Ge5Te6 (R-3) / DFT (r2SCAN) / volume of the unit cell (hexagonal axes): 1031 Å³ / number of formula units Z: 3
Cu3O6Sc (P-3m1) / DFT (r2SCAN) / volume of the unit cell (10 atoms): 109.0 Å³
cubic perovskite barium ruthenium trioxide (Pm-3m) / MACE-MPA-0 (machine-learned potential) / volume of the unit cell (Z = 1): 67.10 Å³
BaSbSc (P4/nmm) / r2SCAN+rVV10 / volume of the unit cell (Z = 2): 195.9 Å³
ZrAgCd2 (P4/mmm) / LAK / volume of the unit cell (4 atoms): 88.78 Å³
BiCuP2Se6 (P-31c) / r2SCAN+rVV10 / volume of the unit cell (Z = 2): 492.8 Å³
GePt5 (C2/m) / DFT (r2SCAN) / volume of the unit cell (Z = 4): 367.9 Å³
AlBi5O21Si5Ti (P1) / B3LYP / volume of the unit cell: 453.8 Å³ / number of formula units Z: 1
C3I3O3Os (P-1) / r2SCAN+rVV10 / volume of the unit cell: 483.8 Å³ / number of atoms in the cell: 20 / volume per atom: 24.19 Å³
TiZr2O6 (Immm) / SevenNet-0 (machine-learned potential) / volume of the unit cell (18 atoms): 193.2 Å³
Ag2AlInO4 (P-3m1) / MACE-MPA-0+D3(BJ) (machine-learned potential) / volume of the unit cell: 103.7 Å³ / number of formula units Z: 1 / volume per atom: 12.96 Å³
Cs3MoO3 (C2/m) / DFT (r2SCAN) / volume of the unit cell: 675.6 Å³ / number of atoms in the cell: 28 / volume per atom: 24.13 Å³